DFT results

At the PET-OMAD-S (machine-learned potential) level, Mo3CP2 (R32, No. 155) shows an average linear CTE at 300 K of 5.504 ppm/°C, an average Grüneisen parameter at 300 K of 1.574, an isobaric heat capacity at 300 K of 122.88 J/(mol K) and a S at 298.15 K of 114.30 J/(mol K).